DFT results

La₃MgPd₂ in P4/mmm, no. 123; r2SCAN; wavelength (dip in reflectance): 560 nm; reflectance (dip in reflectance): 48 %
Y₆SbP₂S₃ in C2/m, no. 12; r2SCAN; wavelength (dip in reflectance): 660 nm; reflectance (dip in reflectance): 12 %
Ca2CuGa3 in Pmm2; r2SCAN; wavelength (dip in reflectance): 420 nm; reflectance (dip in reflectance): 37 %
HfNb2AlC2 in P63/mmc; r2SCAN; wavelength (dip in reflectance): 470 nm; reflectance (dip in reflectance): 44 %
Sc4CuAu2Zn in R-3m; r2SCAN; wavelength (dip in reflectance): 520 nm; reflectance (dip in reflectance): 31 %
Fe7CoN2 in Fm-3m; r2SCAN; wavelength (dip in reflectance): 400 nm; reflectance (dip in reflectance): 43 %
ZrNbMoIr in F4̄3m, no. 216; r2SCAN; wavelength (dip in reflectance): 660 nm; reflectance (dip in reflectance): 57 %
Zr₂MnZn in P4/mmm, no. 123; r2SCAN; wavelength (dip in reflectance): 440 nm; reflectance (dip in reflectance): 43 %
FrPd₂Cl₈ in P2/m, no. 10; r2SCAN+rVV10; wavelength (dip in reflectance): 410 nm; reflectance (dip in reflectance): 20 %
Hf2GaTe in Cmcm; r2SCAN+rVV10; wavelength (dip in reflectance): 440 nm; reflectance (dip in reflectance): 38 %
Sc₃PSe₂ in C2/m, no. 12; r2SCAN; wavelength (dip in reflectance): 610 nm; reflectance (dip in reflectance): 18 %
Y3RhPd2In3 in P-62m; r2SCAN; wavelength (dip in reflectance): 560 nm; reflectance (dip in reflectance): 43 %